Calculations on Hf2Ge (I4/mcm) with GGA-PBEsol yield a cell volume of 225.2 Å³ and a number of formula units Z of 4.

With r²SCAN, we obtain for filled β-Mn-type Mo3Re2C a cell volume (24 atoms) of 328.6 Å³.

With r²SCAN, we obtain for Mg2GeSe3 (No. 164) a cell volume (Z = 1) of 128.0 Å³.

Calculations on Ba4Sr3Mg (No. 123) with r²SCAN yield a cell volume of 459.0 Å³ and a number of atoms in the cell of 8.

With rVV10, we obtain for HfAu3 (No. 59) a cell volume (Z = 2) of 150.9 Å³.

Calculations on PbCdSe2 (No. 156) with rVV10 yield a cell volume of 236.5 Å³, a number of formula units Z of 2 and a volume per atom of 29.56 Å³.

With GGA-PBEsol, we obtain for Ti2WPd (No. 123) a cell volume of 61.42 Å³ and a number of formula units Z of 1.

Calculations on Mg4Sn2S3Se3 (No. 8) with HSE06 yield a cell volume (24 atoms) of 517.9 Å³.

With GGA-PBEsol, we obtain for Hf5ZrC4N2 (No. 12) a cell volume of 288.9 Å³ and a number of formula units Z of 2.

With r²SCAN, we obtain for LaLiZn2Al (No. 44) a cell volume of 202.7 Å³ and a number of formula units Z of 2.

Calculations on Rb2NaInF6 (Fm-3m) with r²SCAN yield a cell volume (Z = 4) of 648.8 Å³.

Calculations on ZrRuAuZn (No. 119) with GGA-PBEsol yield a cell volume of 127.6 Å³ and a number of formula units Z of 2.

Calculations on CaI2 (No. 164) with r²SCAN+rVV10 yield a cell volume (Z = 1) of 120.6 Å³.

Calculations on Pd5Se4 (No. 14) with r²SCAN yield a cell volume of 340.6 Å³ and a number of atoms in the cell of 18.

With SevenNet-0 (machine-learned potential), we obtain for Hf2Nb2NiPd (No. 99) a cell volume (6 atoms) of 105.9 Å³.

With PET-OMat-S (machine-learned potential), we obtain for Pt4Pd4Zn (No. 139) a cell volume (Z = 2) of 274.9 Å³ and a volume per atom of 15.27 Å³.